At the r2SCAN+SOC level, LaYCu2Al6 (space group Amm2, orthorhombic) shows a cell volume V (Z = 2) of 376.5 Å³.
At the PBEsol level, FeCo3B2 (space group Fmm2, orthorhombic) shows a unit cell volume (24 atoms) of 203.6 Å³ and a volume per atom of 8.484 Å³.